orthorhombic Pd1 Yb3 (space group Pnma), dilute Mn impurity
functional: r2SCAN
remark: it replaces Pd; with a chemical potential of -2.06 eV for the replaced atom
enthalpy of dissolution of the solute from its elemental form: 0.38 eV

orthorhombic Li1 Sb1 Yb1 (space group Pnma), dilute In impurity
functional: r2SCAN
remark: it replaces Sb; with a chemical potential of -3.17 eV for the replaced atom
enthalpy of dissolution of the solute from its elemental form: -1.18 eV